C12H20N6O2 (P-1) | r2SCAN+rVV10 | hole effective mass mh* at 2° from [100] 4.9 m₀ | effective hole mass 16° away from the [01−1] direction 26 m₀
Ni5(SeO3)4Cl2 (No. 2) | r2SCAN+U | effective hole mass 27° away from the [1−11] direction 12 m₀ | effective hole mass 24° away from the [111] direction 28 m₀